First-principles data

Task: estimate the LDA result for rhombohedral yttrium chromite in R-3c (remark: not the ground state).
Answer: total spin moment 3.00 μB per formula unit

Q: What does r²SCAN give for tetragonal TiMn2Rh in P4/nmm?
A: The total spin moment is 0.81 μB per formula unit.

Task: estimate the HSEsol result for monoclinic ferrous chloride in C2/m (remark: not the ground state).
Answer: total spin moment 0.00 μB per formula unit

Task: estimate the r2SCAN+U result for monoclinic AgNiFe4F15 in P21/m.
Answer: total spin moment 0.00 μB per formula unit

Task: estimate the r²SCAN result for Ag7Sn in Fm-3m.
Answer: total spin moment 0.00 μB per formula unit

Task: estimate the LDA result for tetragonal lead iron tantalate in P4/mmm (remark: not the ground state).
Answer: total spin moment 3.76 μB per formula unit

Task: estimate the GGA-PBE result for orthorhombic SrCoNi4As3 in Cmcm.
Answer: total spin moment 0.00 μB per formula unit

Task: estimate the r2SCAN+rVV10 result for tetragonal cuprous aluminum tetrachloride in I-4.
Answer: total spin moment 0.00 μB per formula unit

Task: estimate the r²SCAN result for hexagonal Ir7B3 in P63mc.
Answer: total spin moment 0.00 μB per formula unit

Q: What does r²SCAN give for cubic CoFeCr4S8 in F-43m?
A: The total spin moment is 5.00 μB per formula unit.

Q: What does r²SCAN give for tetragonal TiSiS in I4/mmm (remark: the magnetic order is undecided)?
A: The total spin moment is 0.23 μB per formula unit.

Task: estimate the r²SCAN result for KBaSnNbO6 in F-43m.
Answer: total spin moment 0.00 μB per formula unit

Q: What does r²SCAN give for cubic Np3Te4 in I-43d?
A: The total spin moment is 13.00 μB per formula unit.

Q: What does r2SCAN+rVV10 give for Fe(OH)2 in P-3m1?
A: The total spin moment is 0.00 μB per formula unit.

Task: estimate the GGA-PBE result for hexagonal Pt2TaAl in P63/mmc.
Answer: total spin moment 0.00 μB per formula unit

Q: What does GGA-PBE give for monoclinic Rb3GdI6 in P21/c?
A: The total spin moment is 7.0 μB per formula unit.

Q: What does r²SCAN give for PtPdCoNi in Imma (remark: another spin order may be lower)?
A: The total spin moment is 3.77 μB per formula unit.

Q: What does PBE+U give for orthorhombic CaFeV3O8 in Cmc21 (remark: another spin order may be lower)?
A: The total spin moment is 3.00 μB per formula unit.

Q: What does r²SCAN give for Mg2TiNbSn2 in P-4m2?
A: The total spin moment is 0.00 μB per formula unit.

Task: estimate the HSEsol result for monoclinic Ba(SCN)Cl in P21/m.
Answer: total spin moment 0.00 μB per formula unit

Q: What does r2SCAN+rVV10 give for Tc2O3Br4 in C2/m?
A: The total spin moment is 0.00 μB per formula unit.

Q: What does r²SCAN give for monoclinic Sc2Cr4Fe3C3 in C2/c?
A: The total spin moment is 0.00 μB per formula unit.

Q: What does r²SCAN give for tetragonal BaCr2As2 in I4/mmm?
A: The total spin moment is 0.00 μB per formula unit.

Q: What does r2SCAN+U give for monoclinic Ba2CaBi2CuF14 in C2/c?
A: The total spin moment is 1.0 μB per formula unit.